According to r2SCAN, Al1 Mg1 O4 Sc1 in R3m has a position of the strongest Raman peak of 426 1/cm, a strongest Raman peak area as % of total spectral area of 52, a Raman efficiency (strongest line) of 36 ×10⁻⁹ per cm per sr, a Raman scattering efficiency integrated over the whole spectrum of 69 ×10⁻⁹ per cm per sr and an average electronic contribution to the dielectric constant of 3.41.